Computed values

Calculations on molybdenum hemicarbide (space group P3̄m1, no. 164) with DFT-r2SCAN yield an atomic volume of 12.5 Å³ per atom.
Calculations on Pd6In2BiSb (space group P-6m2) with MACE-MPA-0 (machine-learned potential) yield an atomic volume of 20.1 Å³ per atom.
With r²SCAN+rVV10, we obtain for NdTbCl3 (space group C2/m) an atomic volume of 27.0 Å³ per atom.
Calculations on Y₂Fe₃Al₉ (space group Cmcm, no. 63) with DFT-r2SCAN yield an atomic volume of 16.2 Å³ per atom.